Simulation summary

compound & symmetry & theory & average linear CTE at room temperature [10⁻⁶/K] & heat-capacity-weighted average of the mode Grüneisen parameters at room temperature & heat capacity at constant pressure (300 K) [J/(mol K)] & 298.15 K entropy [J/(mol K)] \\
\hline
Ru3OsAl8 & Immm & GGA-PBEsol & 8.050 & 1.712 & 262.1 & 268.4 \\